Y2Mo3O12 (P-421m), F on O's site, site 8f at 0.04 0.81 0.1
functional: r²SCAN with HSE06 band edges
number of unpaired electrons per defect of charge +1: 0.00
number of unpaired electrons per defect of charge 0: 1

Dion–Jacobson Ta3Ba2CsO10, Ti-for-Ta substitution, Wyck. 1d, x/a = 0.5, y/b = 0.5, z/c = 0.5
functional: r²SCAN with HSE06 band edges
remark: further charges may be stable
number of unpaired electrons per defect of charge 0: 1
number of unpaired electrons per defect of charge -1: 0.00

4M-YSeF, Br-for-Se substitution, on the 2e position, fractional coordinates 0.16, 0.25, 0.99
functional: r²SCAN with HSE06 band edges
remark: further charges may be stable
number of unpaired electrons per defect of charge +1: 0.00
number of unpaired electrons per defect of charge 0: 1

Ti5BaO11 (P2_1/c, #14), Mn-for-Ti substitution, on the 4e position, fractional coordinates 0.49, 0.17, 0.07
functional: r²SCAN with HSE06 band edges
number of unpaired electrons per defect of charge 0: 3
number of unpaired electrons per defect of charge -1: 4

TmRbP4O12 (P2_1/c, #14), Rb-site vacancy
functional: r²SCAN with HSE06 band edges
remark: further charges may be stable
number of unpaired electrons per defect of charge 0: 1
number of unpaired electrons per defect of charge -1: 0.00

RuSi4P4 (P1, #1), Ge-for-P substitution, Wyckoff position 1a (0.34, 0.23, 0.76)
functional: r²SCAN with HSE06 band edges
number of unpaired electrons per defect of charge 0: 1
number of unpaired electrons per defect of charge -1: 0.00

alpha-TeO2 (P4_12_12, #92), N-for-O substitution
functional: r²SCAN with HSE06 band edges
number of unpaired electrons per defect of charge +3: 0.00
number of unpaired electrons per defect of charge +2: 1
number of unpaired electrons per defect of charge +1: 0.00
number of unpaired electrons per defect of charge -1: 0.00

WO3 (P21/c), interstitial B
functional: r²SCAN with HSE06 band edges
remark: further charges may be stable
number of unpaired electrons per defect of charge +3: 0.00
number of unpaired electrons per defect of charge +2: 1